[r2SCAN] triclinic RuP3O9 (#2): conventional cell volume (Z = 2) = 364.5 Å³